Calculated properties

DFT-r2SCAN run on Mg2Pt4Zn3 (C2/m) finished: interband ε2 (3 eV) = 8.9, interband ε2 (5 eV) = 6.6
DFT-HSE06 run on hexagonal Ga2Mg (P-62m, No. 189) (remark: doubtful: it includes the strain energy of another functional's geometry) finished: formation energy = 0.0 eV per atom; vs expt.: Ga2Mg (phase not stated): formation enthalpy -34.2 kJ/mol, or -0.11815 eV/atom (referred to solid Mg and solid Ga)
r²SCAN on a learned potential's paths run on monoclinic SrBa5O6 (C2/m, No. 12), Ba diffusing interstitially, ion charge: 2, path: the easiest finished: migration barrier = 0.60 eV
DFT-HSE06 run on (11-1)-oriented monoclinic Na2MnS2O8 surface (C2/c, No. 15), terminated by a half layer of O over MnO3, from the bulk band edges finished: surface electron affinity = 1.8 eV
DFT-r2SCAN run on tetragonal PtV2Ti (P4_2/mmc, No. 131) finished: magnetic moment = 0.0 μB per atom
DFT-r2SCAN run on (111)-oriented cubic In3La surface (Pm-3m, No. 221), terminated by In3La over In3La finished: surface energy = 0.7 J/m²
HSE06 + SOC run on orthorhombic ZrBa5N4F2 (Amm2, No. 38) finished: undoped Seebeck coefficient (a, 900 K) = -858 μV/K, undoped Seebeck coefficient (b, 900 K) = -436 μV/K, undoped Seebeck coefficient (c, 900 K) = 18 μV/K
DFT-r2SCAN run on hexagonal In3Cu2La3 (P-62m, No. 189) finished: field gradient Vzz (La) = 2.42 ×10²¹ V/m², field gradient's asymmetry (La) = 0.77, quadrupole coupling size (La) = 12.1 MHz, highest NQR line (La) = 2.42 MHz, field gradient Vzz (Cu) = 4.45 ×10²¹ V/m², field gradient's asymmetry (Cu) = 0.00